{"formula": "NbMnSi", "sg": "F-43m", "xc": "r2SCAN meta-GGA", "volume of the unit cell [Å³]": 194.9, "number of atoms in the cell": 12, "volume per atom [Å³]": 16.24}
{"formula": "MoIrSi", "sg": "P-62m", "xc": "MACE-MPA-0 (machine-learned potential)", "cell volume [Å³]": 126.2, "number of atoms in the cell": 9}